First-principles data

Crystal, Space group, Case, Method, Size of cubic forces relative to harmonic forces in per cent for classical thermal motion, Percent of heat-carrying phonon scattering due to four-phonon processes, Coherence contribution to lattice thermal conductivity in percent
Hf3N2O3, Cm, at 300 K, r2SCAN meta-GGA, 12, 5, 2
BiCaO3, R3, at 600 K, r2SCAN meta-GGA, 24, 14, 28